tristrontium dibismuthide [R-3, rhombohedral]; PET-OMat-S (machine-learned potential); volume: 41.1 Å^3/atom